Simulation summary

- cubic Cs$_{2}$MgFeC$_{6}$N$_{6}$ [Fm-3m]: r2SCAN meta-GGA vibrational free energy (50 K) 98 meV/atom, vibrational free energy (100 K) 94 meV/atom, vibrational free energy (200 K) 80 meV/atom, vibrational free energy (298 K) 59 meV/atom, vibrational free energy (600 K) -38 meV/atom, vibrational free energy (1000 K) -219 meV/atom
- orthorhombic Co$_{3}$ZnF$_{8}$ [C222]: r2SCAN+U vibrational free energy (50 K) 49 meV/atom, vibrational free energy (100 K) 47 meV/atom, vibrational free energy (200 K) 35 meV/atom, vibrational free energy (298 K) 14 meV/atom, vibrational free energy (600 K) -89 meV/atom, vibrational free energy (1000 K) -284 meV/atom